{"compound": "Tl2MnF5·H2O", "space_group": "Cmcm, orthorhombic", "method": "r²SCAN+U+rVV10", "average spin moment ms per Mn site including the moments it induces [Bohr magnetons]": 4}
{"compound": "FeBi4S7", "space_group": "C2/m, monoclinic", "method": "r2SCAN meta-GGA", "average spin moment ms per Fe site including the moments it induces [Bohr magnetons]": 4}
{"compound": "TaMnCa2O6", "space_group": "P2_1/m, monoclinic", "method": "r²SCAN+U", "average spin moment ms per Mn site including the moments it induces [Bohr magnetons]": 4}
{"compound": "RuFeYSi2", "space_group": "I-4m2, tetragonal", "method": "r2SCAN meta-GGA", "average spin moment ms per Fe site including the moments it induces [Bohr magnetons]": 2.45}
{"compound": "gadolinium(III) chloride", "space_group": "Cmcm, orthorhombic", "method": "r²SCAN+rVV10", "average spin moment ms per Gd site including the moments it induces [Bohr magnetons]": 7}
{"compound": "IrMnZnO6", "space_group": "P-31c, trigonal", "method": "r2SCAN meta-GGA", "average spin moment ms per Mn site including the moments it induces [Bohr magnetons]": 2.9, "average spin moment ms per Ir site including the moments it induces [Bohr magnetons]": 2.63}
{"compound": "cobalt ultraphosphate", "space_group": "P2_1/c, monoclinic", "method": "r²SCAN+U", "average spin moment ms per Co site including the moments it induces [Bohr magnetons]": 3}
{"compound": "CrCoRbF6", "space_group": "C2/m, monoclinic", "method": "r²SCAN+U", "average spin moment ms per Co site including the moments it induces [Bohr magnetons]": 3}
{"compound": "Mo3KCs2F12", "space_group": "R-3m, rhombohedral", "method": "r²SCAN+U", "average spin moment ms per Mo site including the moments it induces [Bohr magnetons]": 3}
{"compound": "MoKCl6", "space_group": "Cm, monoclinic", "method": "r²SCAN+U+rVV10", "average spin moment ms per Mo site including the moments it induces [Bohr magnetons]": 1}
{"compound": "CoCrO4", "space_group": "Cmcm", "method": "r²SCAN+U", "average spin moment ms per Co site including the moments it induces [Bohr magnetons]": 3}
{"compound": "MgScY4", "space_group": "P4/mmm, tetragonal", "method": "r2SCAN meta-GGA", "average spin moment ms per Sc site including the moments it induces [Bohr magnetons]": 1.57}
{"compound": "BiCoF5", "space_group": "C2/c", "method": "r²SCAN+U", "average spin moment ms per Co site including the moments it induces [Bohr magnetons]": 3}
{"compound": "ReCsCl6", "space_group": "R-3, rhombohedral", "method": "r2SCAN meta-GGA", "average spin moment ms per Re site including the moments it induces [Bohr magnetons]": 1.98}
{"compound": "clinopyroxene FeCaGe2O6", "method": "r²SCAN+U", "average spin moment ms per Fe site including the moments it induces [Bohr magnetons]": 4}
{"compound": "AlMnCrB2", "space_group": "Amm2, orthorhombic", "method": "r2SCAN meta-GGA", "average spin moment ms per Cr site including the moments it induces [Bohr magnetons]": 0.51, "average spin moment ms per Mn site including the moments it induces [Bohr magnetons]": 1.76}
{"compound": "PtBaAsO6", "space_group": "P312, trigonal", "method": "r2SCAN meta-GGA", "average spin moment ms per Pt site including the moments it induces [Bohr magnetons]": 1}
{"compound": "NiMgSi2O6", "space_group": "C2/c, monoclinic", "method": "r²SCAN+U", "average spin moment ms per Ni site including the moments it induces [Bohr magnetons]": 2}
{"compound": "ZnFe2As2O10H2", "space_group": "P2_1/c, monoclinic", "method": "r²SCAN+U", "average spin moment ms per Fe site including the moments it induces [Bohr magnetons]": 5}
{"compound": "Ca3Mn(SO4)2(OH)6·3H2O", "space_group": "P6_3/mmc, hexagonal", "method": "r²SCAN+U", "average spin moment ms per Mn site including the moments it induces [Bohr magnetons]": 3}
{"compound": "TiZrCrO6", "space_group": "P4_2nm, tetragonal", "method": "r²SCAN+U", "average spin moment ms per Cr site including the moments it induces [Bohr magnetons]": 2}
{"compound": "CrNa5Br8", "space_group": "Cmmm, orthorhombic", "method": "r²SCAN+U+rVV10", "average spin moment ms per Cr site including the moments it induces [Bohr magnetons]": 3}
{"compound": "VFr4S4", "space_group": "P4_2/nmc, tetragonal", "method": "r²SCAN+rVV10", "average spin moment ms per V site including the moments it induces [Bohr magnetons]": 1}
{"compound": "MnCuLa2Sr2O8", "space_group": "C2/m, monoclinic", "method": "r2SCAN meta-GGA", "average spin moment ms per Cu site including the moments it induces [Bohr magnetons]": 0.64, "average spin moment ms per Mn site including the moments it induces [Bohr magnetons]": 2.99}